| formula | space group | system | method | remark | result |
|---|---|---|---|---|---|
| wurtz-stannite Cu2HgSiS4 | - | lanthanum-for-mercury substitution (La_Hg), in the growth limit that most favours this defect | r2SCAN with HSE06 band edges | further charges may be stable | E_form at the VBM (q = +1) 0.63 eV; E_form at the VBM (q = -1) 3.67 eV |
| C | Fd-3m | N on C's site, in the growth that favours it most | r2SCAN with HSE06 band edges | - | E_form at the VBM (q = +1) 1.32 eV; E_form at the VBM (q = 0) 4.70 eV; E_form at the VBM (q = -1) 9.30 eV |
| Ag3Cu3P2S8 | P1 | interstitial S, in the growth that favours it most | r2SCAN with HSE06 band edges | - | E_form at the VBM (q = 0) 1.70 eV; E_form at the VBM (q = -1) 3.66 eV; E_form at the VBM (q = -2) 5.49 eV |
| LiGaSi2O6 clinopyroxene | C2/c | gallium antisite on the lithium site (Ga_Li), in the growth limit that most favours this defect | r2SCAN with HSE06 band edges | further charges may be stable; The perfect crystal gains by a distortion that a defect or a carrier set off in another calculation, so it is probably unstable at 0 K, and these numbers are for the undistorted form | E_form at the VBM (q = +2) -5.50 eV; E_form at the VBM (q = +1) -1.77 eV; E_form at the VBM (q = 0) 2.46 eV |
| Zn2As2O7 | C2/c | Cl on O's site, site 8f at 0.05 0.35 0.44, in the growth that favours it most | r2SCAN with HSE06 band edges | - | E_form at the VBM (q = +1) -0.95 eV; E_form at the VBM (q = 0) 1.98 eV; E_form at the VBM (q = -1) 4.52 eV |
| monoclinic SrSi7N10 | Pc | silicon antisite on the nitrogen site (Si_N), lattice site 2a (0.2 0.16 0.33), growth environment most favourable for its incorporation | r2SCAN with HSE06 band edges | further charges may be stable | E_form at the VBM (q = +3) -1.12 eV; E_form at the VBM (q = +1) 1.03 eV; E_form at the VBM (q = 0) 3.25 eV; E_form at the VBM (q = -1) 6.31 eV |
| monoclinic Cu2HgSiSe3S | Cm | silicon vacancy (V_Si), in the growth limit that most favours this defect | r2SCAN with HSE06 band edges | - | E_form at the VBM (q = +2) 2.15 eV; E_form at the VBM (q = -2) 4.54 eV |
| orthorhombic ordered Sn0.75Ge0.25O2 | Immm | interstitial hydrogen atom (H_i), in the growth limit that most favours this defect | r2SCAN with HSE06 band edges | - | E_form at the VBM (q = +1) -1.85 eV; E_form at the VBM (q = 0) 1.00 eV |
| triclinic ordered Ge0.1875Si0.8125 | P1 | silicon vacancy (V_Si), lattice site 1a (0.5 0.56 0.81), growth environment most favourable for its incorporation | r2SCAN with HSE06 band edges | further charges may be stable | E_form at the VBM (q = 0) 3.45 eV; E_form at the VBM (q = -1) 4.15 eV; E_form at the VBM (q = -2) 5.27 eV; E_form at the VBM (q = -3) 7.01 eV |
| monoclinic SrCa4P8 | C2/m | calcium vacancy (V_Ca), 4g site at (0, 0.33, 0), under growth conditions most favorable to the defect | r2SCAN with HSE06 band edges | - | E_form at the VBM (q = -2) 4.03 eV |
| AgZnVO4 | I-4 | interstitial H, in equilibrium with the phases into which the crystal would decompose | r2SCAN with HSE06 band edges | - | E_form at the VBM (q = +1) -0.73 eV; E_form at the VBM (q = 0) 1.96 eV; E_form at the VBM (q = -1) 5.39 eV |
| AuAlTe2 | P42/m | Al on Te's site, in the growth that favours it most | r2SCAN+rVV10 with HSE06 band edges | further charges may be stable; From another starting structure this defect rearranged the whole cell, so a lower form exists, its energies are upper limits, and its levels may be wrong | E_form at the VBM (q = +1) 0.91 eV; E_form at the VBM (q = 0) 2.24 eV; E_form at the VBM (q = -1) 3.22 eV; E_form at the VBM (q = -2) 5.34 eV; E_form at the VBM (q = -3) 7.52 eV |